{"formula": "Rb2Na2OsO6", "sg": "C2/m, no. 12", "case": "recoil-free γ-ray resonance absorption by osmium-189", "xc": "r2SCAN", "Os Mössbauer isomer shift with respect to the ¹⁸⁹Ir source [mm/s]": -2.78}
{"formula": "KTlOs2O8", "sg": "C2/m, no. 12", "case": "recoil-free γ-ray resonance absorption by osmium-189", "xc": "r2SCAN", "Os Mössbauer isomer shift with respect to the ¹⁸⁹Ir source [mm/s]": -2.65}
{"formula": "La4OsRhCl2", "sg": "P2/m, no. 10", "case": "recoil-free γ-ray resonance absorption by osmium-189", "xc": "r²SCAN+rVV10", "Os Mössbauer isomer shift with respect to the ¹⁸⁹Ir source [mm/s]": -3.30}
{"formula": "Y3OsO7", "sg": "C2221", "case": "189Os Mössbauer spectrum", "xc": "r2SCAN", "Os Mössbauer isomer shift with respect to the ¹⁸⁹Ir source [mm/s]": -0.17}
{"formula": "C4H12FNO4Os", "sg": "Aem2, no. 39", "case": "recoil-free γ-ray resonance absorption by osmium-189", "xc": "r²SCAN+rVV10", "Os Mössbauer isomer shift with respect to the ¹⁸⁹Ir source [mm/s]": -3.40}
{"formula": "Ba2SrOsO6", "sg": "I4/m, no. 87", "case": "recoil-free γ-ray resonance absorption by osmium-189", "xc": "r2SCAN", "Os Mössbauer isomer shift with respect to the ¹⁸⁹Ir source [mm/s]": -1.08}
{"formula": "Li2AgOsCl8", "sg": "P-1, no. 2", "case": "recoil-free γ-ray resonance absorption by osmium-189", "xc": "r²SCAN+rVV10", "Os Mössbauer isomer shift with respect to the ¹⁸⁹Ir source [mm/s]": 0.48}
{"formula": "Y5Os2O12", "sg": "C2/m, no. 12", "case": "recoil-free γ-ray resonance absorption by osmium-189", "xc": "r2SCAN", "Os Mössbauer isomer shift with respect to the ¹⁸⁹Ir source [mm/s]": 0.29}
{"formula": "Sr2AmOsO6", "sg": "P21/c, no. 14", "case": "recoil-free γ-ray resonance absorption by osmium-189", "xc": "r2SCAN", "Os Mössbauer isomer shift with respect to the ¹⁸⁹Ir source [mm/s]": 0.19}
{"formula": "C14H12Cl2N2O2Os", "sg": "C2/c, no. 15", "case": "recoil-free γ-ray resonance absorption by osmium-189", "xc": "r²SCAN+rVV10", "Os Mössbauer isomer shift with respect to the ¹⁸⁹Ir source [mm/s]": 0.25}
{"formula": "Sm3Os4Ge13", "sg": "Pm-3n", "case": "189Os Mössbauer spectrum", "xc": "r2SCAN", "Os Mössbauer isomer shift with respect to the ¹⁸⁹Ir source [mm/s]": 0.37}